First-principles data

Within MACE-MPA-0 (machine-learned potential), Ag4SiGeS6 (space group P1) (-2% uniaxial strain along [100]) is found to have an E_strained − E_unstrained of 1.127 meV/atom and a uniaxial stress σ (positive in tension) of -0.790 GPa.